DFT results

1. ZnNi₂O₄ in P1, No. 1: r2SCAN+U effective electron mass at 27° to the b* axis 1.2 m_e, effective electron mass at 8° to the [01−1] direction 1.7 m_e, effective electron mass at 8° to the a direction 2.8 m_e
2. SrCaCu₂As₂ in P-3m1, No. 164: rMS-RPBEl volume 21.7 Å³ per atom
3. substitutional C on the As site at the Ag(110)/GaAs(110) interface, 2.2×10¹⁴ per cm²: hybrid DFT (HSE06) (remark: a lone dopant may differ; an idealized interface; the same calculation in r2SCAN failed its lab check on Si and Ge) ΔE (substituting for As in bulk GaAs, relative to the main interface site) 0.67 eV, E_rel (As site, GaAs atomic layer 2, main interface site = 0) 0.00 eV
4. Dy₃InS₆(100) in Pnnm, No. 58, S termination above half a plane of Dy, DyS and 2 S, from the bulk band edges: DFT (r2SCAN) (remark: 4f levels left out) surface ionization energy 5.87 eV
5. CaC₈O₄F₄·4H₂O in P2₁/m, No. 11: r2SCAN+rVV10 E_f -1.17 eV per atom
6. amorphous Sn58In24Ga18 oxide: r2SCAN+rVV10 (remark: a learned potential made the glass) ρ 6.40 g cm⁻³
7. ReHfSe₄ in Cmmm, No. 65: DFT-LDA electronic density of states near the Fermi level (within about 0.2 eV) 0.907 states/eV per atom, spin polarisation near the Fermi level -15.13 %, highest spin moment of any atom 0.400 Bohr magnetons
8. PdP₄ in P2₁/c, No. 14: DFT (r2SCAN) R(450 nm) 41 %, R(550 nm) 36 %, R(633 nm) 34 %, R(650 nm) 34 %
9. SrAu₂In in P6₃/mmc, No. 194: DFT (r2SCAN) elastic stiffness constant C11 111 GPa, elastic stiffness constant C12 61.3 GPa, elastic stiffness constant C13 36.6 GPa, elastic stiffness constant C33 37.5 GPa, elastic stiffness constant C44 25.2 GPa
10. C₁₈H₁₂CrN₃O₂ in P-1, No. 2: r2SCAN+rVV10 N 2p orbital occupancy per atom 3.4, DOS-weighted average of E − E_VBM over occupied N 2p states -4.38 eV, H 1s orbital occupancy per atom 0.7, DOS-weighted average of E − E_VBM over occupied H 1s states -6.42 eV, Cr 3d orbital occupancy per atom 4.2, DOS-weighted average of E − E_VBM over occupied Cr 3d states -2.91 eV
11. MgIn₉Bi₂ in P4/mmm, No. 123: DFT (r2SCAN) computed band-gap energy (incl. SOC) 0.00 eV
12. Ti2PtIn in P4/mmm: DFT (r2SCAN) imaginary dielectric function ε_2 (interband only) at 3 eV 13, imaginary dielectric function ε_2 (interband only) at 5 eV 11
13. junction between Sn₀.₀₃₁₂₅Ge₀.₉₆₈₇₅ and ZnTe₀.₂₅Se₀.₇₅ grown on GaAs(110): HSE06 + spin-orbit coupling (remark: this method failed a lab check: barrier for electrons) conduction band offset of the second layer with respect to the first layer 0.218 eV
14. V₃Co₇ in C2/m, No. 12, Cr replacing vanadium (Cr_V) (next to 12 Co), 1 in 9: DFT (PBEsol) unit-cell edge length a 12.67 Å, cell length b 3.482 Å, unit-cell parameter c 4.915 Å, average of the 12 shortest interatomic distances from the doping site 2.448 Å, ΔV_atom/V_atom -0.379 %
15. TlPbGaH6 in P3m1: DFT (r2SCAN) electron effective mass 0.48 m_e
16. Fe₃Cu₂Au₃ in P4/mmm, No. 123: DFT (r2SCAN) modulus of elasticity in shear 32 GPa, Young's modulus 91 GPa
17. BiCuPdTe₃ in P2₁2₁2₁, No. 19: r2SCAN+rVV10 Pd 4d orbital occupancy per atom 9.3, DOS-weighted average of E − E_VBM over occupied Pd 4d states -3.09 eV, Te 5s orbital occupancy per atom 1.8, DOS-weighted average of E − E_VBM over occupied Te 5s states -11.34 eV, Te 5p orbital occupancy per atom 4.3, DOS-weighted average of E − E_VBM over occupied Te 5p states -2.95 eV
18. KSi₃As₃ in Pbam, No. 55: DFT (r2SCAN) a-axis lattice thermal conductivity at 300 K (r2SCAN, phonon BTE) 1.29 W/(m·K), BTE-calculated b-direction phonon thermal conductivity κ_ph at 300 K in r2SCAN 0.54 W/(m·K), lattice thermal conductivity along the c axis at 300 K (BTE, r2SCAN) 6.01 W/(m·K), phonon mean free path at which the normalized cumulative κ_L reaches 0.5 (BTE with r2SCAN, T = 300 K) 16.5 nm, isotopically pure average lattice thermal conductivity at 300 K (r2SCAN, BTE) 2.65 W/(m·K), four-phonon contribution to the total scattering rate of heat-carrying phonons at 300 K (BTE, r2SCAN) 10.4 %
19. MgSi₈N₁₀ in C2/m, No. 12: DFT (r2SCAN) volume 13.7 Å³ per atom
20. Cu3Au-type VIr₃, +3% uniaxial strain along [001]: DFT (PBEsol) lowest ω_opt(Γ) (< 0 if imaginary) 99.19 1/cm
21. K₂B₄O₇ in P-1, No. 2: r2SCAN0 unit-cell edge length a 6.471 Å, cell length b 9.558 Å, unit-cell parameter c 10.350 Å, α 89.31 °, β angle 77.36 °, interaxial angle gamma 78.81 °
22. CsRbSiOSeS in C2/m, No. 12: r2SCAN+rVV10 volume 29.9 Å³ per atom
23. Ba₄ScCrMo₂O₁₂ in R-3m, No. 166: DFT (r2SCAN) bulk modulus K 167 GPa
24. Sc₂Pt₃In₂ in C2/m, No. 12: DFT (r2SCAN) R(450 nm) 49 %, R(550 nm) 51 %, R(633 nm) 53 %, R(650 nm) 53 %
25. LiIn2BiI6 in R3: HISS volume 46.1 Å³ per atom
26. TiNb₃O₆ in R-3, No. 148, O vacancy (V_O), site 18f at 0.03 0.21 0.67, in the growth that favours it most: r2SCAN with HSE06 band edges formation energy at the VBM for charge state +1 1.04 eV, formation energy at the VBM for charge state 0 1.35 eV, formation energy at the VBM for charge state -2 4.22 eV
27. AcSbS in P4/nmm, No. 129: r2SCAN+rVV10 real part of the dielectric function at 633 nm -0.26, imaginary relative permittivity (2nk) at 633 nm 3.2
28. Tc₂O₂F₃ in C2/c, No. 15: DFT (r2SCAN) Néel point 135 K, mean-field transition temperature T_MF 548 K, paramagnetic Curie–Weiss temperature 199 K, spin wave (SW) bandwidth W_SW 360 meV, maximum spin-wave velocity 28 km/s
29. Y₃BiSe₂ in P-3m1, No. 164: r2SCAN+rVV10 density of states at the Fermi energy including spin-orbit interaction 0.38 per eV per atom
30. Ba₇Au₄P in Cm, No. 8: DFT (r2SCAN) shortest Ba–P distance 3.16 Å, shortest Ba–Au distance 3.25 Å
31. SrSi in Cmcm, No. 63: DFT (r2SCAN) R(450 nm) 41 %, R(550 nm) 36 %, R(633 nm) 34 %, R(650 nm) 34 %
32. NaMn₃(CO₃)₄ in R32, No. 155: r2SCAN+U volume 10.7 Å³ per atom